DFT results

Calculations on LaGaOSe2 [Pca21] with r2SCAN, Reuss's bound at 300 K yield a r2SCAN Reuss-averaged bulk modulus at 300 K of 53.4 GPa.

Calculations on titanium vanadium gallium carbide (TiVGaC) [P-3m1] with r2SCAN, Reuss's bound at 300 K yield a r2SCAN Reuss-averaged bulk modulus at 300 K of 158.6 GPa.